Calculations on free holes in TlC3H2Se (P-1) with HSE06 with spin–orbit coupling yield a thermopower at 900 K for a doping level of 1e+18 cm⁻³ of 709 μV/K, a thermopower at 900 K for a doping level of 1e+19 cm⁻³ of 511 μV/K, a thermopower at 900 K for a doping level of 1e+20 cm⁻³ of 314 μV/K and a thermopower at 900 K for a doping level of 1e+21 cm⁻³ of 125 μV/K.